First-principles data

compound; symmetry; functional; result
ZnGeO3 (zinc metagermanate); C2/m; DFT-PBEsol; "volume of the unit cell 210.2 Å³; number of atoms in the cell 20"
Al2 Cr1 Ga1 O6; R3; r2SCAN+U; volume of the unit cell (hexagonal axes, Z = 3) 272.7 Å³
Sc6ZnS2; P-6; PET-OMat-S (machine-learned potential); "volume of the unit cell 172.1 Å³; number of atoms in the cell 9"
O2 Tl1 Y1; R-3m; r2SCAN+rVV10; "volume of the unit cell (hexagonal axes, Z = 3) 199.7 Å³; volume per atom 16.64 Å³"
Cu1 Rh1; P-6m2; r2SCAN+rVV10; "volume of the unit cell 25.52 Å³; number of formula units Z 1"
Ca3InAs3; Pnma; r2SCAN+rVV10; "volume of the unit cell 716.0 Å³; number of formula units Z 4"
Ag3 Cl12 Li4 Rb1; Im-3; DFT-r2SCAN; "volume of the unit cell 865.2 Å³; number of formula units Z 2"
GeSi4; R3m; DFT-PBEsol; "volume of the unit cell (hexagonal axes) 615.5 Å³; number of atoms in the cell 30"
Cr4 Cu3 La1 O12; Im-3; DFT-r2SCAN; "volume of the unit cell 389.2 Å³; number of atoms in the cell 40; volume per atom 9.730 Å³"
Bi2 Cu1 O6 Ti1; P2_1/c; r2SCAN+U; "volume of the unit cell 244.2 Å³; number of formula units Z 2"
Cu1 La1 O6 Tc2; R32; DFT-r2SCAN; "volume of the unit cell (hexagonal axes) 349.5 Å³; number of atoms in the cell 30; volume per atom 11.65 Å³"
Ca2 Se3 Y1; P-3m1; DFT-PBEsol; "volume of the unit cell 145.5 Å³; number of formula units Z 1"
Co1 Fe1 O5 P1; C2/c; r2SCAN+U; volume of the unit cell (32 atoms) 353.9 Å³
La3RhPt2Sn3; P-62m; PET-MAD-S 1.6 (machine-learned potential); "volume of the unit cell (Z = 1) 213.0 Å³; volume per atom 23.67 Å³"
Cu1 P1 S1; Pnma; DFT-r2SCAN; "volume of the unit cell 207.4 Å³; number of formula units Z 4"
Ca4 Ga6 O13; I-43m; DFT-r2SCAN; "volume of the unit cell (Z = 2) 726.3 Å³; volume per atom 15.79 Å³"